Computed values

When LiAgCaI4 (space group Imma, No. 74) is calculated with r2SCAN+rVV10, the silver 4d occupation number per atom is 10, the DOS-weighted average of E − E_VBM over occupied Ag 4d states is -2.50 eV, the iodine 5p occupation number per atom is 5.6 and the DOS-weighted average of E − E_VBM over occupied I 5p states is -1.67 eV.

When CaPtTeO6 (space group P312, No. 149) is calculated with DFT-r2SCAN, the platinum 5d occupation number per atom is 7.6, the DOS-weighted average of E − E_VBM over occupied Pt 5d states is -3.47 eV, the tellurium 5s occupation number per atom is 0.8, the DOS-weighted average of E − E_VBM over occupied Te 5s states is -9.91 eV, the tellurium 5p occupation number per atom is 1.2 and the DOS-weighted average of E − E_VBM over occupied Te 5p states is -5.99 eV.

When Sc5Zr3N8 (space group R-3m, No. 166) is calculated with DFT-r2SCAN, the scandium 3d occupation number per atom is 1.5, the mean energy of the filled scandium 3d states measured from the Fermi level is -4.02 eV, the zirconium 4d occupation number per atom is 2.3, the mean energy of the filled zirconium 4d states measured from the Fermi level is -4.47 eV, the nitrogen 2p occupation number per atom is 4.2 and the mean energy of the filled nitrogen 2p states measured from the Fermi level is -4.51 eV.

We ran DFT-r2SCAN on TlCuPu2S4 (space group Cmcm, No. 63) and found that its plutonium 5f occupation number per atom is 5.3, its DOS-weighted average of E − E_VBM over occupied Pu 5f states is -0.85 eV, its sulfur 3p occupation number per atom is 4.6 and its DOS-weighted average of E − E_VBM over occupied S 3p states is -3.39 eV.

When ScTiNi2H6 (space group Amm2, No. 38) is calculated with DFT-r2SCAN, the scandium 3d occupation number per atom is 2.0, the mean energy of the filled scandium 3d states measured from the Fermi level is -3.41 eV, the titanium 3d occupation number per atom is 3.0, the mean energy of the filled titanium 3d states measured from the Fermi level is -2.71 eV, the nickel 3d occupation number per atom is 8.9 and the mean energy of the filled nickel 3d states measured from the Fermi level is -2.25 eV.

We ran DFT-r2SCAN on Cu4Au4Ga (space group I4/mmm) and found that its gallium 4p occupation number per atom is 2.5 and its mean energy of the filled gallium 4p states measured from the Fermi level is -4.62 eV.

We ran r2SCAN+U on WP2O7 (space group Pa-3, No. 205) and found that its tungsten 5d occupation number per atom is 3.5, its DOS-weighted average of E − E_VBM over occupied W 5d states is -4.29 eV, its phosphorus 3p occupation number per atom is 0.9, its DOS-weighted average of E − E_VBM over occupied P 3p states is -7.17 eV, its oxygen 2p occupation number per atom is 4.9 and its DOS-weighted average of E − E_VBM over occupied O 2p states is -4.98 eV.

We ran r2SCAN+rVV10 on C6H7N5O4S (space group P-1, No. 2) and found that its nitrogen 2p occupation number per atom is 3.3, its DOS-weighted average of E − E_VBM over occupied N 2p states is -4.59 eV, its sulfur 3p occupation number per atom is 1.3 and its DOS-weighted average of E − E_VBM over occupied S 3p states is -5.92 eV.

We ran DFT-r2SCAN on Co2PdSe4 (space group Fd-3m, No. 227) and found that its cobalt 3d occupation number per atom is 7.8, its mean energy of the filled cobalt 3d states measured from the Fermi level is -1.73 eV, its palladium 4d occupation number per atom is 9.1, its mean energy of the filled palladium 4d states measured from the Fermi level is -2.88 eV, its selenium 4p occupation number per atom is 4.4 and its mean energy of the filled selenium 4p states measured from the Fermi level is -3.97 eV.

We ran DFT-r2SCAN on CaAg6Ga6 (space group Immm, No. 71) and found that its silver 4d occupation number per atom is 9.8, its mean energy of the filled silver 4d states measured from the Fermi level is -5.38 eV, its gallium 4s occupation number per atom is 1.2, its mean energy of the filled gallium 4s states measured from the Fermi level is -6.73 eV, its gallium 4p occupation number per atom is 2.5 and its mean energy of the filled gallium 4p states measured from the Fermi level is -3.97 eV.

We ran DFT-r2SCAN on Y3Co7Si2 (space group R-3m, No. 166) and found that its yttrium 4d occupation number per atom is 2.3, its mean energy of the filled yttrium 4d states measured from the Fermi level is -2.50 eV, its cobalt 3d occupation number per atom is 7.8, its mean energy of the filled cobalt 3d states measured from the Fermi level is -2.38 eV, its silicon 3p occupation number per atom is 3.0 and its mean energy of the filled silicon 3p states measured from the Fermi level is -4.25 eV.

We ran DFT-r2SCAN on YMgAlGe2 (space group P3m1, No. 156) and found that its germanium 4p occupation number per atom is 3.6 and its mean energy of the filled germanium 4p states measured from the Fermi level is -2.69 eV.

We ran DFT-r2SCAN on Zr2CuAl4 (space group Cmcm) and found that its zirconium 4d occupation number per atom is 3.2, its mean energy of the filled zirconium 4d states measured from the Fermi level is -1.80 eV, its copper 3d occupation number per atom is 9.7, its mean energy of the filled copper 3d states measured from the Fermi level is -3.97 eV, its aluminum 3p occupation number per atom is 2.3 and its mean energy of the filled aluminum 3p states measured from the Fermi level is -3.16 eV.

We ran DFT-r2SCAN on BaRhPuS3 (space group Cmcm, No. 63) and found that its barium 5p occupation number per atom is 6.0, its mean energy of the filled barium 5p states measured from the Fermi level is -13.35 eV, its rhodium 4d occupation number per atom is 8.1, its mean energy of the filled rhodium 4d states measured from the Fermi level is -2.39 eV, its plutonium 6d occupation number per atom is 2.5 and its plutonium 5f occupation number per atom is 5.2.

We ran DFT-r2SCAN on MgRh4Se8 (space group F-43m, No. 216) and found that its rhodium 4d occupation number per atom is 7.9, its mean energy of the filled rhodium 4d states measured from the Fermi level is -2.41 eV, its selenium 4p occupation number per atom is 4.4 and its mean energy of the filled selenium 4p states measured from the Fermi level is -3.04 eV.

When Ag2ZnIn2S5 (space group Cm) is calculated with DFT-r2SCAN, the indium 5p occupation number per atom is 1.5, the sulfur 3p occupation number per atom is 4.9 and the DOS-weighted average of E − E_VBM over occupied S 3p states is -3.33 eV.

We ran DFT-r2SCAN on Nb4WMo5 (space group P4/mmm, No. 123) and found that its niobium 4d occupation number per atom is 4.1, its mean energy of the filled niobium 4d states measured from the Fermi level is -2.18 eV, its tungsten 5d occupation number per atom is 4.8, its mean energy of the filled tungsten 5d states measured from the Fermi level is -2.74 eV, its molybdenum 4d occupation number per atom is 5.2 and its mean energy of the filled molybdenum 4d states measured from the Fermi level is -2.19 eV.

We ran DFT-r2SCAN on Hf3PSe3 (space group I4_132, No. 214) and found that its hafnium 5d occupation number per atom is 3.0, its phosphorus 3p occupation number per atom is 3.7, its DOS-weighted average of E − E_VBM over occupied P 3p states is -4.93 eV, its selenium 4p occupation number per atom is 4.5 and its DOS-weighted average of E − E_VBM over occupied Se 4p states is -3.95 eV.

We ran r2SCAN+rVV10 on Gd2SiAt2 (space group P-3m1, No. 164) and found that its astatine 6p occupation number per atom is 5.2 and its DOS-weighted average of E − E_VBM over occupied At 6p states is -2.99 eV.

We ran DFT-r2SCAN on RhPtSn2 (space group P-3m1, No. 164) and found that its tin 5p occupation number per atom is 2.4 and its mean energy of the filled tin 5p states measured from the Fermi level is -3.60 eV.

We ran r2SCAN+rVV10 on K2TiI2Br4 (space group C2/m, No. 12) and found that its potassium 3p occupation number per atom is 6.0, its DOS-weighted average of E − E_VBM over occupied K 3p states is -12.61 eV, its titanium 3d occupation number per atom is 2.5, its DOS-weighted average of E − E_VBM over occupied Ti 3d states is -2.48 eV, its iodine 5p occupation number per atom is 5.4 and its DOS-weighted average of E − E_VBM over occupied I 5p states is -1.09 eV.

We ran DFT-r2SCAN on Pd2PtAg9 (space group P4/mmm, No. 123) and found that its palladium 4d occupation number per atom is 9.6, its mean energy of the filled palladium 4d states measured from the Fermi level is -1.99 eV, its platinum 5d occupation number per atom is 9.4, its mean energy of the filled platinum 5d states measured from the Fermi level is -2.10 eV, its silver 4d occupation number per atom is 9.9 and its mean energy of the filled silver 4d states measured from the Fermi level is -4.46 eV.

We ran DFT-r2SCAN on Ni2Cu3Ga (space group Cmcm, No. 63) and found that its gallium 4p occupation number per atom is 2.7 and its mean energy of the filled gallium 4p states measured from the Fermi level is -4.50 eV.

When C6H9N3S3 (space group P6_3/m, No. 176) is calculated with r2SCAN+rVV10, the sulfur 3p occupation number per atom is 3.8 and the DOS-weighted average of E − E_VBM over occupied S 3p states is -2.60 eV.